Calculated properties

With r²SCAN+U, we obtain for Sr6MnSc(BO3)6 (P-1) (remark: without scattering by spins) a r2SCAN+U phonon thermal conductivity in the a direction at room temperature from Boltzmann transport theory of 2.22 W/m-K, a b-axis κL at room temperature from the phonon BTE with r2SCAN+U of 2.25 W/m-K, a lattice thermal conductivity along the c axis at room temperature (BTE, r2SCAN+U) of 2.19 W/m-K, a lattice thermal conductivity along the most conductive direction at room temperature (BTE, r2SCAN+U) of 2.61 W/m-K and a κl,avg (300 K, isotopically pure, BTE, r²SCAN+U) of 2.31 W/m-K.
Calculations on LaNiO2(O2) (P-1) with r²SCAN+U (remark: without scattering by spins) yield a r2SCAN+U phonon thermal conductivity in the a direction at room temperature from Boltzmann transport theory of 7.47 W/m-K, a b-axis κL at room temperature from the phonon BTE with r2SCAN+U of 6.99 W/m-K, a lattice thermal conductivity along the c axis at room temperature (BTE, r2SCAN+U) of 5.48 W/m-K, a lattice thermal conductivity along the most conductive direction at room temperature (BTE, r2SCAN+U) of 10.17 W/m-K and a κl,avg (300 K, isotopically pure, BTE, r²SCAN+U) of 7.20 W/m-K.